DFT results

[r²SCAN] B13 C2 [R-3m]: cell volume per atom = 7.4 Å³/atom